Simulation summary

RhAl0.733Zn0.267 [Pm-3m], random alloy by r2SCAN → mean Rh–Al NN distance 2.57 Å, mean Rh–Zn NN distance 2.59 Å
Pd₄S₀.₂₅Se₀.₇₅ [No. 114], disordered solid solution by r2SCAN → mean Pd–S NN distance 2.42 Å, mean Pd–Se NN distance 2.49 Å
Ge₀.₆₁₉Si₀.₃₈₁O₂ [No. 136], disordered solid solution by r2SCAN → mean Ge–O NN distance 1.88 Å, mean Si–O NN distance 1.80 Å
RuSi₀.₂₃₃Al₀.₇₆₇ [No. 221], disordered solid solution by r2SCAN → mean Ru–Si NN distance 2.52 Å, mean Ru–Al NN distance 2.58 Å
PbSe₀.₄₈₆Po₀.₅₁₄ [No. 225], disordered solid solution by r2SCAN+rVV10 → mean Pb–Se NN distance 3.13 Å, mean Pb–Po NN distance 3.28 Å
AlP0.369As0.631 [F-43m], random alloy by r2SCAN → mean Al–P NN distance 2.39 Å, mean Al–As NN distance 2.45 Å
BaMo₀.₅Nb₀.₅O₃ [No. 221], disordered solid solution by r2SCAN+U → mean Mo–O NN distance 2.10 Å, mean Nb–O NN distance 2.01 Å
Al1.25Sc0.75O3 [R-3c], random alloy by r2SCAN → mean Al–O NN distance 1.95 Å, mean Sc–O NN distance 2.09 Å